Co₅PtS₈ [#216] was studied in r2SCAN, where its plasma energy equals 1.60 eV, its rms Fermi velocity ⟨v_F²⟩^(1/2) equals 2.03 ×10⁵ m/s, its interconnect figure of merit ρλ equals 45.0 ×10⁻¹⁶ Ω m² and its spin polarization of the current equals 86 %.